Calculated properties

r2SCAN predicts that CoSb2 (cobalt diantimonide) in Pnnm has an interband ε2 (0.5 eV) of 2.5, an interband ε2 (0.75 eV) of 3.4, an interband ε2 (1 eV) of 9.6, an interband ε2 (1.25 eV) of 14, an interband ε2 (1.5 eV) of 15 and an interband ε2 (2 eV) of 22.

DD-RSH-CAM predicts that a N monovacancy (VN) in Hf3N4 (hafnium(IV) nitride) in C2/m (4i site at (0.15, 0, 0.34)) (remark: further charges may be stable) has a transition level above valence band (+3/+2) of 1.38 eV and a transition level below conduction band (+3/+2) of 0.61 eV.

r2SCAN predicts that Sc3AlCrN5 in Cm has a largest atomic moment of 2.77 μB, a magnetisation of 0.00 T, a size of the spin polarisation at Fermi level of 12 % and a lead of parallel spins over the best other order of -55 meV per magnetic atom.

r2SCAN with the coupling to phonons gives Sc4Ga3Sn in Imm2 a Sommerfeld coefficient γ in r2SCAN of 17.06 mJ/(mol K²).

PBEsol gives TaTi3Si4C8 in R3m (2 GPa) a density of states within about 0.4 eV of the Fermi level of 0.177 states/eV per atom.

GW (G0W0@r2SCAN) predicts that TiAgIn in F-43m (remark: doubtful: the gap is so narrow that the bands may be crossed or inverted) has a calculated band gap of 0.12 eV.

r2SCAN predicts that HfTaGa6 in P4/mmm has a mean interband ε2 from 800 to 2500 nm of 22.

r2SCAN with HSE06 band edges gives Si-site Al (AlSi) in Rb2Li2SiO4 in P-1 a zero phonon line (electron capture at charge 0) of 4.21 eV.

r2SCAN gives Sc2Cr2C3 in C2/m a mean Bader basin volume (Sc) of 10.2 Å³, a mean Bader basin volume (Cr) of 10.7 Å³ and a mean Bader basin volume (C) of 13.4 Å³.

r2SCAN + spin-orbit coupling predicts that electron carriers in wolframite-type scandium tantalate in P2/c has a highest power factor over relaxation time (300 K) of 30 ×10¹⁰ W/(m K² s), a highest power factor over relaxation time (600 K) of 38 ×10¹⁰ W/(m K² s) and a highest power factor over relaxation time (900 K) of 37 ×10¹⁰ W/(m K² s).

r2SCAN-L gives SrCaYO3 in C2/m a density of states within about 0.4 eV of the Fermi level of 0.206 states/eV per atom.

r2SCAN+rVV10 gives Cu2Mg2CdTe4 in P-3m1 a formation energy of -0.50 eV per atom.